Crystal & Space group & Theory & Remark & Result \\
\hline
orthorhombic Sr$_{3}$Mo$_{2}$N$_{6}$ & #44 & r²SCAN & signs depend on the cell's orientation & electro-optic tensor element r$_{51}$ 7.65 pm/V; electro-optic tensor element r$_{13}$ 3.72 pm/V; electro-optic tensor element r$_{33}$ 1.51 pm/V; electro-optic tensor element r$_{23}$ 0.73 pm/V; electro-optic tensor element r$_{42}$ 0.69 pm/V \\
CaAl2SiO6 & Cc & r²SCAN & signs depend on the cell's orientation & electro-optic tensor element r$_{21}$ -0.15 pm/V; electro-optic tensor element r$_{33}$ 0.10 pm/V; electro-optic tensor element r$_{42}$ 0.09 pm/V; electro-optic tensor element r$_{53}$ 0.08 pm/V \\
BaSnGe3O9 & P-6c2 & r²SCAN & signs depend on the cell's orientation & electro-optic tensor element r$_{22}$ -0.80 pm/V \\
orthorhombic Zn$_{2}$NCl & #33 & r²SCAN & signs depend on the cell's orientation & electro-optic tensor element r$_{13}$ -11.1 pm/V; electro-optic tensor element r$_{23}$ -9.39 pm/V; electro-optic tensor element r$_{33}$ 6.09 pm/V; electro-optic tensor element r$_{51}$ -2.00 pm/V; electro-optic tensor element r$_{42}$ -1.79 pm/V \\
orthorhombic BaZnSnS$_{4}$ & #43 & r2SCAN and r2SCAN+rVV10 & signs depend on the cell's orientation & electro-optic tensor element r$_{42}$ -2.26 pm/V; electro-optic tensor element r$_{23}$ -1.77 pm/V; electro-optic tensor element r$_{33}$ 1.26 pm/V; electro-optic tensor element r$_{13}$ 1.11 pm/V; electro-optic tensor element r$_{51}$ 1.08 pm/V \\
tetragonal Mg$_{5}$TeSe$_{4}$ & #119 & r2SCAN and r2SCAN+rVV10 & signs depend on the cell's orientation & electro-optic tensor element r$_{13}$ 0.30 pm/V; electro-optic tensor element r$_{51}$ 0.27 pm/V \\
sodalite-type Ca$_{4}$Al$_{6}$O$_{12}$S & #217 & r²SCAN & signs depend on the cell's orientation & electro-optic tensor element r$_{41}$ 0.90 pm/V \\
monoclinic Sr$_{3}$La$_{4}$O$_{9}$ & #9 & r²SCAN & signs depend on the cell's orientation & electro-optic tensor element r$_{42}$ 0.26 pm/V; electro-optic tensor element r$_{23}$ 0.09 pm/V; electro-optic tensor element r$_{53}$ -0.09 pm/V; electro-optic tensor element r$_{51}$ -0.07 pm/V \\
orthorhombic Cd$_{2}$ZnS$_{3}$ & #44 & r²SCAN & signs depend on the cell's orientation & electro-optic tensor element r$_{42}$ 2.86 pm/V; electro-optic tensor element r$_{51}$ -2.82 pm/V; electro-optic tensor element r$_{23}$ 2.80 pm/V; electro-optic tensor element r$_{13}$ -2.57 pm/V; electro-optic tensor element r$_{33}$ 0.13 pm/V \\
rhombohedral Y$_{4}$AgBiS$_{8}$ & #160 & r2SCAN and r2SCAN+rVV10 & signs depend on the cell's orientation & electro-optic tensor element r$_{33}$ 3.74 pm/V; electro-optic tensor element r$_{13}$ 1.00 pm/V; electro-optic tensor element r$_{51}$ 0.66 pm/V; electro-optic tensor element r$_{22}$ 0.24 pm/V \\
monoclinic Ca$_{2}$W$_{3}$O$_{8}$ & #8 & r2SCAN and r2SCAN+U & signs depend on the cell's orientation & electro-optic tensor element r$_{21}$ 0.79 pm/V; electro-optic tensor element r$_{13}$ -0.71 pm/V; electro-optic tensor element r$_{23}$ -0.13 pm/V \\
monoclinic MgZn$_{3}$O$_{4}$ & #8 & r²SCAN & signs depend on the cell's orientation & electro-optic tensor element r$_{51}$ -2.19 pm/V; electro-optic tensor element r$_{13}$ -2.09 pm/V; electro-optic tensor element r$_{11}$ -1.44 pm/V; electro-optic tensor element r$_{21}$ 1.39 pm/V; electro-optic tensor element r$_{33}$ 1.36 pm/V; electro-optic tensor element r$_{62}$ 1.23 pm/V \\
tetragonal InAlP$_{2}$ & #115 & r²SCAN & signs depend on the cell's orientation & electro-optic tensor element r$_{51}$ 1.53 pm/V; electro-optic tensor element r$_{13}$ 1.36 pm/V \\
monoclinic CdZnSe$_{2}$ & #8 & r2SCAN and r2SCAN+rVV10 & signs depend on the cell's orientation & electro-optic tensor element r$_{51}$ -1.34 pm/V; electro-optic tensor element r$_{62}$ 1.32 pm/V; electro-optic tensor element r$_{21}$ 1.29 pm/V; electro-optic tensor element r$_{13}$ -1.25 pm/V \\
monoclinic ZnZrNb$_{2}$O$_{8}$ & #3 & r²SCAN & signs depend on the cell's orientation & electro-optic tensor element r$_{52}$ -0.17 pm/V; electro-optic tensor element r$_{32}$ -0.09 pm/V \\
trigonal GaGeAsSe & #156 & r2SCAN and r2SCAN+rVV10 & signs depend on the cell's orientation & electro-optic tensor element r$_{33}$ -2.12 pm/V; electro-optic tensor element r$_{51}$ -1.49 pm/V; electro-optic tensor element r$_{13}$ -0.98 pm/V; electro-optic tensor element r$_{22}$ -0.51 pm/V \\
AgAlGeSe4 & I-4 & r2SCAN and r2SCAN+rVV10 & signs depend on the cell's orientation & electro-optic tensor element r$_{41}$ 5.41 pm/V; electro-optic tensor element r$_{63}$ 3.79 pm/V; electro-optic tensor element r$_{51}$ -0.25 pm/V; electro-optic tensor element r$_{13}$ 0.20 pm/V \\
hexagonal CdBr$_{2}$ & #186 & r2SCAN and r2SCAN+rVV10 & signs depend on the cell's orientation & electro-optic tensor element r$_{33}$ 0.25 pm/V; electro-optic tensor element r$_{51}$ 0.24 pm/V; electro-optic tensor element r$_{13}$ 0.16 pm/V \\
monoclinic TaO(PO$_{4}$) & #9 & r²SCAN & signs depend on the cell's orientation & electro-optic tensor element r$_{23}$ 10.5 pm/V; electro-optic tensor element r$_{21}$ 5.86 pm/V; electro-optic tensor element r$_{42}$ 0.61 pm/V; electro-optic tensor element r$_{62}$ 0.28 pm/V \\
orthorhombic Ga$_{2}$S$_{3}$ & #44 & r²SCAN & signs depend on the cell's orientation & electro-optic tensor element r$_{51}$ 3.89 pm/V; electro-optic tensor element r$_{23}$ -2.99 pm/V; electro-optic tensor element r$_{42}$ -2.93 pm/V; electro-optic tensor element r$_{13}$ 1.95 pm/V; electro-optic tensor element r$_{33}$ 0.10 pm/V \\
hexagonal La$_{3}$AgSiS$_{7}$ & #173 & r²SCAN & signs depend on the cell's orientation & electro-optic tensor element r$_{33}$ -0.82 pm/V; electro-optic tensor element r$_{51}$ -0.28 pm/V; electro-optic tensor element r$_{13}$ -0.17 pm/V; electro-optic tensor element r$_{41}$ 0.09 pm/V \\